Computed values

At the r²SCAN level, Sc9Co4Ga2Si (P4/mmm) (remark: the magnetic order is undecided) shows a magnetic moment of 0.00 μB/formula unit.

According to LDA, brucite-type MnH2O2 (remark: not the ground state) has a magnetic moment per formula unit of 5.0 μB.

At the r²SCAN level, BaCo2Zn2B (P4/mmm) shows a net moment of 0.00 μB/formula unit.

According to HSE06, cubic Tl2VCl6 (Fm-3m) (remark: another spin order may be lower) has a net magnetic moment of 1.00 μB per formula unit.

According to PBE, guyanaite (chromium oxide hydroxide) (Pmn2_1) has a magnetic moment per formula unit of 0.00 μB.

At the r²SCAN level, tetragonal Mn3WV8 (P-4m2) (remark: doubtful; another spin order may be lower) shows a net moment of 4.91 μB/formula unit.

According to r²SCAN, monoclinic BaGa3SbO5 (C2) has a magnetic moment of 0.00 μB per formula unit.

At the PBEsol level, Pt4Ni4Ga (I4/mmm) shows a net magnetic moment of 1.78 μB/formula unit.